Simulation summary

Au1 Cs2 H5 (No. 107) was studied in r2SCAN, where its directionally averaged hole effective mass (harmonic mean) equals 1.496 m₀.
Within r2SCAN, Ir1 Li1 O6 Si2 (No. 146) (remark: doubtful) is found to have a directionally averaged hole effective mass (harmonic mean) of 3.032 m₀.
C4H9N (P21/c) was studied in HSE06+D3 (remark: doubtful), where its directionally averaged hole effective mass (harmonic mean) equals 3.296 m₀.
Within r2SCAN+D3(BJ), C5H4N2O3S2 (No. 2) (remark: doubtful) is found to have a directionally averaged hole effective mass (harmonic mean) of 1.844 m₀.
Cd1 S1 (No. 119) (in the MnS lattice) was studied in HSE06, where its directionally averaged hole effective mass (harmonic mean) equals 0.418 m₀. Experiment gives unstrained Cd1 S1 (phase not stated) a hole mass of 0.8 m_e (weighted average).
Within LDA (VWN), Fe1 H6 Mg2 (No. 225) (pressurized to 20 GPa) (remark: doubtful) is found to have a directionally averaged hole effective mass (harmonic mean) of 7.398 m₀.
Ge1 O8 Zn6 (No. 225) was studied in PBEsol, where its directionally averaged hole effective mass (harmonic mean) equals 0.832 m₀, its Voigt–Reuss–Hill shear modulus equals 61.73 GPa, its VRH Young's modulus equals 164.7 GPa, its C11 equals 227.9 GPa, its C12 equals 133.9 GPa and its C44 equals 74.06 GPa.
Within r2SCAN, Cl6 Pd1 Tl2 (No. 225) is found to have a directionally averaged hole effective mass (harmonic mean) of 2.000 m₀.
Within PBEsol, Y4AlGa3O12 (P-1) (remark: doubtful) is found to have a directionally averaged hole effective mass (harmonic mean) of 1.145 m₀.
Ba4 Ca1 S5 (No. 139) was studied in r2SCAN, where its directionally averaged hole effective mass (harmonic mean) equals 0.677 m₀.
ZrW2S8 (P-3m1) was studied in rev-vdW-DF2, where its directionally averaged hole effective mass (harmonic mean) equals 0.731 m₀.
Within PBEsol, O6 Pb1 Sc2 Zr1 (No. 146) is found to have a directionally averaged hole effective mass (harmonic mean) of 8.385 m₀ and a median optical transition energy E_med of 6.642 eV.
Within GLLB-SC, Ge6 S1 Se3 Te2 (No. 156) is found to have a directionally averaged hole effective mass (harmonic mean) of 0.430 m₀.
Within PBEsol, H1 La1 S1 Te1 (No. 6) is found to have a directionally averaged hole effective mass (harmonic mean) of 0.601 m₀, a Voigt–Reuss–Hill shear modulus of 14.61 GPa, a VRH Young's modulus of 38.10 GPa, a highest zone-center phonon frequency of the computed cell of 2475 1/cm, a ν (Hill average) of 0.304 and an aggregate compressional wave velocity VP of 3.232 km s⁻¹.
Ba1 Rb2 Sn2 Te4 (No. 12) was studied in r2SCAN (remark: doubtful), where its directionally averaged hole effective mass (harmonic mean) equals 0.744 m₀.
Within PBEsol+U, Ge1 O4 Sn1 (No. 8) is found to have a directionally averaged hole effective mass (harmonic mean) of 5.001 m₀.